{"formula": "TiSiC2", "sg": "No. 186", "case": "at p = 5 GPa", "xc": "DFT (r2SCAN)", "volume [Å³ per atom]": 11.4}
{"formula": "MgCdSe2", "sg": "P-4m2", "xc": "PBEsol+D3(BJ)", "volume [Å³ per atom]": 26.9}
{"formula": "sodium magnesium titanium fluoride NaMg2TiF8", "sg": "No. 65", "xc": "r2SCAN+U", "volume [Å³ per atom]": 11.9}
{"formula": "manganese titanium oxide MnTi2O4", "sg": "No. 227", "xc": "DFT (r2SCAN)", "volume [Å³ per atom]": 11.2}